hexagonal EuIr₃B₂ (P6/mmm) | r2SCAN meta-GGA | compression modulus 245 GPa